Calculated properties

r2SCAN+rVV10 predicts that AgHgGaSe3 [C2] has a m*_DOS,e of 0.16 mₑ, a smallest principal value of the conduction-band effective mass tensor of 0.14 mₑ, a heaviest principal electron mass of 0.19 mₑ, an energy of the next band above the CBM at the same k-point, relative to the CBM of 1.14 eV, a DOS effective mass md* for holes of 1.81 mₑ and a smallest principal effective mass of holes of 0.81 mₑ.
GGA-PBE gives rutile-type osmium(IV) oxide a bulk modulus of 282 GPa.